DFT results

| crystal | space group | system | theory | remark | non-4f unpaired-electron count for net charge 0 | non-4f unpaired-electron count for net charge -1 |
|---|---|---|---|---|---|---|
| Ho₂Si₄CN₆ | P2₁/c | magnesium substituting for holmium (Mg_Ho), 4e Wyckoff site, (x, y, z) = (0.17, 0.07, 0.91) | r²SCAN with HSE06 band edges | further charges may be stable | 1 | 0.00 |
| CsSm(CO₃)₂ | C2/c | magnesium dopant on a samarium site | r²SCAN with HSE06 band edges | further charges may be stable | 1 | 0.00 |
| trigonal yttrium oxyfluoride | - | gadolinium substituting for yttrium (Gd_Y) | r²SCAN with HSE06 band edges | further charges may be stable | 0.00 | 1 |